Ce1 Nb6 Ru3 (#12) | PET-OMat, harmonic (on a structure that the potential relaxed and DFT didn't) | ratio of the lowest phonon gap's upper edge to its lower (1 if there is no gap) by a learned potential 1 | zero-point energy by a learned potential 28.9 meV per atom | vibrational entropy at 298 K by a learned potential 344 J/(mol K) | harmonic heat capacity at 298 K by a learned potential 237 J/(mol K)
Gd1 H6 Ir1 Li1 (#216), element: H | PET-OMat, harmonic, on a structure that the potential relaxed and DFT didn't | ratio of the lowest phonon gap's upper edge to its lower (1 if there is no gap) by a learned potential 1.24 | zero-point energy by a learned potential 133.0 meV per atom | vibrational entropy at 298 K by a learned potential 148.5 J/(mol K) | mean frequency of H's vibrations by a learned potential 1011 cm⁻¹ | mean force constant of H by a learned potential 75 N/m | root-mean-square displacement of H along one axis at 0 K by a learned potential 0.1501 Å
Bi2GeSe4 (R-3m) | PET-MAD, harmonic (on a structure that the potential relaxed and DFT didn't) | ratio of the lowest phonon gap's upper edge to its lower (1 if there is no gap) by a learned potential 1 | zero-point energy by a learned potential 18.2 meV per atom | vibrational entropy at 298 K by a learned potential 328.3 J/(mol K) | harmonic heat capacity at 298 K by a learned potential 170.8 J/(mol K)
Nb2GeB2 (P-6m2), element: Ge | a learned potential, harmonic, on a structure that the potential relaxed and DFT didn't | ratio of the lowest phonon gap's upper edge to its lower (1 if there is no gap) by a learned potential 1.59 | zero-point energy by a learned potential 68.1 meV per atom | vibrational entropy at 298 K by a learned potential 95.0 J/(mol K) | mean frequency of Ge's vibrations by a learned potential 179 cm⁻¹ | root-mean-square displacement of Ge along one axis at 298 K by a learned potential 0.067 Å
Cu1 P1 Se3 (#162), element: Cu | PET-OMAD, harmonic, on a structure that the potential relaxed and DFT didn't | ratio of the lowest phonon gap's upper edge to its lower (1 if there is no gap) by a learned potential 1.22 | zero-point energy by a learned potential 30.6 meV per atom | vibrational entropy at 298 K by a learned potential 190.5 J/(mol K) | mean frequency of Cu's vibrations by a learned potential 108 cm⁻¹ | mean force constant of Cu by a learned potential 50 N/m | root-mean-square displacement of Cu along one axis at 0 K by a learned potential 0.0553 Å
As1 Nb3 Te3 (#176), element: Te | a learned potential, harmonic, on a structure that the potential relaxed and DFT didn't | ratio of the lowest phonon gap's upper edge to its lower (1 if there is no gap) by a learned potential 1.03 | zero-point energy by a learned potential 30.3 meV per atom | vibrational entropy at 298 K by a learned potential 237.3 J/(mol K) | mean frequency of Te's vibrations by a learned potential 132 cm⁻¹ | root-mean-square displacement of Te along one axis at 298 K by a learned potential 0.075 Å
Ga2 O5 Si1 (#2) | a learned potential, harmonic, on a structure that the potential relaxed and DFT didn't | ratio of the lowest phonon gap's upper edge to its lower (1 if there is no gap) by a learned potential 1.27 | zero-point energy by a learned potential 87.2 meV per atom | vibrational entropy at 298 K by a learned potential 112.8 J/(mol K)
H6 Os1 Zr1 (#216), element: H | a learned potential, harmonic, on a structure that the potential relaxed and DFT didn't | ratio of the lowest phonon gap's upper edge to its lower (1 if there is no gap) by a learned potential 1.21 | zero-point energy by a learned potential 167.7 meV per atom | vibrational entropy at 298 K by a learned potential 87.2 J/(mol K) | mean frequency of H's vibrations by a learned potential 1145 cm⁻¹ | root-mean-square displacement of H along one axis at 298 K by a learned potential 0.160 Å
Al5 Ce4 Ni15 (#65) | a learned potential, harmonic, on a structure that the potential relaxed and DFT didn't | ratio of the lowest phonon gap's upper edge to its lower (1 if there is no gap) by a learned potential 1 | zero-point energy by a learned potential 34.6 meV per atom | vibrational entropy at 298 K by a learned potential 751 J/(mol K)
Ca2SiO4 (P21/c) | a learned potential, harmonic, on a structure that the potential relaxed and DFT didn't | ratio of the lowest phonon gap's upper edge to its lower (1 if there is no gap) by a learned potential 1.09 | zero-point energy by a learned potential 76.8 meV per atom | vibrational entropy at 298 K by a learned potential 127.4 J/(mol K) [expt.: Ca2SiO4 (larnite, P21/c): standard entropy 127.6 J/(mol K) (298 K)]
Ni2 S3 Ti1 (#164) | PET-OMat, harmonic (on a structure that the potential relaxed and DFT didn't) | ratio of the lowest phonon gap's upper edge to its lower (1 if there is no gap) by a learned potential 1.31 | zero-point energy by a learned potential 41.1 meV per atom | vibrational entropy at 298 K by a learned potential 164.4 J/(mol K) | harmonic heat capacity at 298 K by a learned potential 134.4 J/(mol K)
ordered Na$_{0.5}$Li$_{0.5}$NO$_3$ (#148), element: Li | a learned potential, harmonic, on a structure that the potential relaxed and DFT didn't | ratio of the lowest phonon gap's upper edge to its lower (1 if there is no gap) by a learned potential 1.74 | zero-point energy by a learned potential 99.4 meV per atom | vibrational entropy at 298 K by a learned potential 95.0 J/(mol K) | mean frequency of Li's vibrations by a learned potential 279 cm⁻¹ | root-mean-square displacement of Li along one axis at 298 K by a learned potential 0.155 Å
Ge1 Mo1 Ru1 (#62), element: Ge | a learned potential, harmonic, on a structure that the potential relaxed and DFT didn't | ratio of the lowest phonon gap's upper edge to its lower (1 if there is no gap) by a learned potential 1.03 | zero-point energy by a learned potential 34.8 meV per atom | vibrational entropy at 298 K by a learned potential 92.1 J/(mol K) | mean frequency of Ge's vibrations by a learned potential 218 cm⁻¹ | root-mean-square displacement of Ge along one axis at 298 K by a learned potential 0.069 Å
Rh3 Te4 (#12), element: Te | a learned potential, harmonic, on a structure that the potential relaxed and DFT didn't | ratio of the lowest phonon gap's upper edge to its lower (1 if there is no gap) by a learned potential 1 | zero-point energy by a learned potential 25.5 meV per atom | vibrational entropy at 298 K by a learned potential 264.6 J/(mol K) | mean frequency of Te's vibrations by a learned potential 131 cm⁻¹ | root-mean-square displacement of Te along one axis at 298 K by a learned potential 0.080 Å
Ge2 Ti2 W1 (#127), element: Ge | a learned potential, harmonic, on a structure that the potential relaxed and DFT didn't | ratio of the lowest phonon gap's upper edge to its lower (1 if there is no gap) by a learned potential 1 | zero-point energy by a learned potential 38.8 meV per atom | vibrational entropy at 298 K by a learned potential 140.5 J/(mol K) | mean frequency of Ge's vibrations by a learned potential 219 cm⁻¹ | root-mean-square displacement of Ge along one axis at 298 K by a learned potential 0.060 Å
Cd1 O9 Sr3 Zn5 (#9) | a learned potential, harmonic, on a structure that the potential relaxed and DFT didn't | ratio of the lowest phonon gap's upper edge to its lower (1 if there is no gap) by a learned potential 1.05 | zero-point energy by a learned potential 54.0 meV per atom | vibrational entropy at 298 K by a learned potential 443 J/(mol K)
Ca1 Cu2 Pr1 (#225) | a learned potential, harmonic, on a structure that the potential relaxed and DFT didn't | ratio of the lowest phonon gap's upper edge to its lower (1 if there is no gap) by a learned potential 1.28 | zero-point energy by a learned potential 20.7 meV per atom | vibrational entropy at 298 K by a learned potential 172.4 J/(mol K)
Zr3ICl2 (C2/m) | PET-MAD, harmonic, on a structure that the potential relaxed and DFT didn't | ratio of the lowest phonon gap's upper edge to its lower (1 if there is no gap) by a learned potential 1.06 | zero-point energy by a learned potential 30.3 meV per atom | vibrational entropy at 298 K by a learned potential 205.2 J/(mol K)
scheelite-type SrMoO$_4$ (#88), element: Mo | PET-OMat, harmonic, on a structure that the potential relaxed and DFT didn't | ratio of the lowest phonon gap's upper edge to its lower (1 if there is no gap) by a learned potential 1.11 | zero-point energy by a learned potential 61.6 meV per atom | vibrational entropy at 298 K by a learned potential 144.6 J/(mol K) | mean frequency of Mo's vibrations by a learned potential 269 cm⁻¹ | mean force constant of Mo by a learned potential 810 N/m | root-mean-square displacement of Mo along one axis at 0 K by a learned potential 0.0374 Å [expt.: standard entropy 128.9 J/(mol K) (tetragonal, 298 K)]
Hf3Rh3Ge2Si (P-62m) | a learned potential, harmonic, on a structure that the potential relaxed and DFT didn't | ratio of the lowest phonon gap's upper edge to its lower (1 if there is no gap) by a learned potential 1.04 | zero-point energy by a learned potential 31.8 meV per atom | vibrational entropy at 298 K by a learned potential 305.1 J/(mol K)
SrGa2Sn4 (Amm2), element: Sr | PET-MAD, harmonic (on a structure that the potential relaxed and DFT didn't) | ratio of the lowest phonon gap's upper edge to its lower (1 if there is no gap) by a learned potential 1 | zero-point energy by a learned potential 22.1 meV per atom | vibrational entropy at 298 K by a learned potential 301.0 J/(mol K) | harmonic heat capacity at 298 K by a learned potential 168.7 J/(mol K) | mean frequency of Sr's vibrations by a learned potential 74 cm⁻¹ | root-mean-square displacement of Sr along one axis at 298 K by a learned potential 0.149 Å
MoO3 (P-1) | PET-MAD, harmonic, on a structure that the potential relaxed and DFT didn't | ratio of the lowest phonon gap's upper edge to its lower (1 if there is no gap) by a learned potential 1.06 | zero-point energy by a learned potential 73.1 meV per atom | vibrational entropy at 298 K by a learned potential 80.0 J/(mol K) [expt.: MoO3 (Pnma): standard entropy 77.74 J/(mol K) (298.15 K)]
ordered Rb$_{0.5}$Li$_{0.5}$AlSe$_2$ (#9) | a learned potential, harmonic, on a structure that the potential relaxed and DFT didn't | ratio of the lowest phonon gap's upper edge to its lower (1 if there is no gap) by a learned potential 1.12 | zero-point energy by a learned potential 36.9 meV per atom | vibrational entropy at 298 K by a learned potential 134.0 J/(mol K)
Bi2 F8 O4 Pb5 (#139) | a learned potential, harmonic, on a structure that the potential relaxed and DFT didn't | ratio of the lowest phonon gap's upper edge to its lower (1 if there is no gap) by a learned potential 1 | zero-point energy by a learned potential 34.9 meV per atom | vibrational entropy at 298 K by a learned potential 646 J/(mol K)
Cu1 S5 Sn1 Ta1 (#11) | PET-MAD, harmonic, on a structure that the potential relaxed and DFT didn't | ratio of the lowest phonon gap's upper edge to its lower (1 if there is no gap) by a learned potential 1 | zero-point energy by a learned potential 38.6 meV per atom | vibrational entropy at 298 K by a learned potential 243.2 J/(mol K)
RbAg4Te3 (P4/mmm), element: Rb | PET-MAD, harmonic (on a structure that the potential relaxed and DFT didn't) | ratio of the lowest phonon gap's upper edge to its lower (1 if there is no gap) by a learned potential 1 | zero-point energy by a learned potential 14.4 meV per atom | vibrational entropy at 298 K by a learned potential 424.8 J/(mol K) | harmonic heat capacity at 298 K by a learned potential 196.8 J/(mol K) | mean frequency of Rb's vibrations by a learned potential 66 cm⁻¹ | root-mean-square displacement of Rb along one axis at 298 K by a learned potential 0.163 Å
Al2 Ca1 O4 (#173) | a learned potential, harmonic, on a structure that the potential relaxed and DFT didn't | ratio of the lowest phonon gap's upper edge to its lower (1 if there is no gap) by a learned potential 1.04 | zero-point energy by a learned potential 83.3 meV per atom | vibrational entropy at 298 K by a learned potential 111.3 J/(mol K) [expt.: Al2 Ca1 O4 (P21/c): standard entropy 27.25 cal/(mol K) (298 K)]
Gd1 H2 Ir1 (#63), element: H | a learned potential, harmonic, on a structure that the potential relaxed and DFT didn't | ratio of the lowest phonon gap's upper edge to its lower (1 if there is no gap) by a learned potential 4.94 | zero-point energy by a learned potential 124.4 meV per atom | vibrational entropy at 298 K by a learned potential 86.8 J/(mol K) | mean frequency of H's vibrations by a learned potential 1225 cm⁻¹ | root-mean-square displacement of H along one axis at 298 K by a learned potential 0.138 Å
GdAlO3 (R-3c) | a learned potential, harmonic, on a structure that the potential relaxed and DFT didn't | ratio of the lowest phonon gap's upper edge to its lower (1 if there is no gap) by a learned potential 1 | zero-point energy by a learned potential 73.4 meV per atom | vibrational entropy at 298 K by a learned potential 88.5 J/(mol K)
Al2 Ge1 Ir2 (#164), element: Ge | a learned potential, harmonic, on a structure that the potential relaxed and DFT didn't | ratio of the lowest phonon gap's upper edge to its lower (1 if there is no gap) by a learned potential 1.13 | zero-point energy by a learned potential 36.6 meV per atom | vibrational entropy at 298 K by a learned potential 154.0 J/(mol K) | mean frequency of Ge's vibrations by a learned potential 176 cm⁻¹ | root-mean-square displacement of Ge along one axis at 298 K by a learned potential 0.094 Å
Ce4U3O12 (P-3m1) | PET-OMat, harmonic, on a structure that the potential relaxed and DFT didn't | ratio of the lowest phonon gap's upper edge to its lower (1 if there is no gap) by a learned potential 1 | zero-point energy by a learned potential 46.3 meV per atom | vibrational entropy at 298 K by a learned potential 496 J/(mol K)
Ga1 Ni1 (#191) | a learned potential, harmonic, on a structure that the potential relaxed and DFT didn't | ratio of the lowest phonon gap's upper edge to its lower (1 if there is no gap) by a learned potential 1 | zero-point energy by a learned potential 34.3 meV per atom | vibrational entropy at 298 K by a learned potential 61.6 J/(mol K)